Calculated properties

ordered CdS0.75Se0.25 in I4/mmm was studied in DFT-r2SCAN, where its volume of the unit cell (16 atoms) equals 335.3 Å³.
Within MACE-MPA-0 (machine-learned potential), PtCoNi2Al4 in Amm2 is found to have a unit cell volume (Z = 2) of 201.3 Å³.
B2Ba2ClHoO6 in P21/m was studied in r²SCAN+rVV10, where its cell volume V equals 375.8 Å³ and its number of formula units Z equals 2.
CaMgSi2O6 (calcium magnesium metasilicate) in P-1 was studied in DFT-r2SCAN, where its unit cell volume equals 361.8 Å³, its number of atoms in the cell equals 30 and its volume per atom equals 12.06 Å³.
Within PET-OMAD-S (machine-learned potential), Au2PbSnTe4 in I-4 is found to have a unit-cell volume of 564.3 Å³, a number of formula units Z of 2 and a volume per atom of 35.27 Å³.
CaMo2O4 in I41/amd was studied in r²SCAN0, where its volume of the unit cell (Z = 4) equals 340.8 Å³.
Within DFT-PBEsol, C3Hf3NTi in Amm2 is found to have a volume of the unit cell (Z = 2) of 184.2 Å³.
Ga3Ni2 in P-3m1 was studied in DFT-r2SCAN, where its unit-cell volume (Z = 1) equals 67.88 Å³.
BaCuGe2Sn in I4mm was studied in MACE-MPA-0 (machine-learned potential), where its unit cell volume equals 240.4 Å³, its number of formula units Z equals 2 and its volume per atom equals 24.04 Å³.
Within rev-vdW-DF2, LiSnCl3 in R3c is found to have a unit cell volume (hexagonal axes) of 728.1 Å³, a number of atoms in the cell of 30 and a volume per atom of 24.27 Å³.
Within DFT-PBEsol, Al2GaIr2PdTi3 in Amm2 is found to have a unit cell volume (Z = 2) of 269.5 Å³.
Within DFT-r2SCAN, BaMgSrTe3 in Cmcm is found to have a cell volume V (Z = 4) of 898.7 Å³.
Y2Sc3AlN6 in P3m1 was studied in SevenNet-l3i5 (machine-learned potential), where its unit cell volume equals 145.2 Å³ and its number of formula units Z equals 1.
CdCl2 (cadmium chloride) in R-3m was studied in PBE+D3(BJ), where its unit cell volume (hexagonal axes, Z = 3) equals 223.7 Å³.
CaMgP2Sr in Cmc21 was studied in r²SCAN+rVV10, where its cell volume (Z = 4) equals 492.4 Å³.
Within PET-MAD-S 1.6 (machine-learned potential), TiO2 (titanium dioxide) in P3221 is found to have a conventional cell volume (9 atoms) of 177.7 Å³.
Within DFT-PBEsol, HfSiC2 in P3m1 is found to have a unit-cell volume (Z = 4) of 208.8 Å³.
Within r²SCAN+D3(BJ)+SOC, Br2Ca3IP in P4/mmm is found to have a volume of the unit cell of 209.5 Å³, a number of atoms in the cell of 7 and a volume per atom of 29.93 Å³.
Within DFT-r2SCAN, CaO3Pt in P63/mmc is found to have a volume of the unit cell (10 atoms) of 132.1 Å³.
Within PBEsol+D3(BJ), AlB3N4 in Imm2 (remark: doubtful: it relaxed to a cell whose proportions differ from the given one's by over 8%) is found to have a volume of the unit cell (16 atoms) of 147.1 Å³.
Br2H5N in Imm2 was studied in r²SCAN+rVV10, where its cell volume V (Z = 2) equals 250.4 Å³.
Bi2CuFeO6 in R3 was studied in DFT-PBEsol (remark: not the ground state), where its cell volume V (hexagonal axes, 30 atoms) equals 348.5 Å³ and its volume per atom equals 11.62 Å³.
Cs2PbS4Zn2 in C2/m was studied in DFT-r2SCAN, where its unit cell volume (18 atoms) equals 502.1 Å³.
Within r²SCAN+SOC, Lu2Se3 (lutetium(III) selenide) in R-3c is found to have a unit cell volume (hexagonal axes) of 809.2 Å³ and a number of atoms in the cell of 30.
Within DFT-r2SCAN, CoNiSi2 in P21/m is found to have a cell volume (Z = 2) of 93.68 Å³ and a volume per atom of 11.71 Å³.
Within DFT-r2SCAN, Cu7O4 in R-3m is found to have a conventional cell volume (hexagonal axes, Z = 3) of 441.2 Å³.
Within DFT-PBEsol, PbSb2O6 (lead metaantimonate) in R3 is found to have a volume of the unit cell (hexagonal axes, Z = 3) of 397.7 Å³ and a volume per atom of 14.73 Å³.
Al6Au3Sr2 in P-62m was studied in PET-OMAD-S (machine-learned potential), where its cell volume V (11 atoms) equals 229.5 Å³.
Ga2O5Pd in P2/m was studied in DFT-r2SCAN, where its unit cell volume equals 353.6 Å³ and its number of atoms in the cell equals 32.
Within BEEF-vdW, fcc lead is found to have a cell volume V (4 atoms) of 133.0 Å³.
CsCu4Se3 in P4/mmm was studied in DFT-r2SCAN, where its unit cell volume (8 atoms) equals 168.9 Å³ and its volume per atom equals 21.11 Å³.
Within DFT-r2SCAN, NaTiHg in P21/m is found to have a conventional cell volume of 1588 Å³ and a number of formula units Z of 24.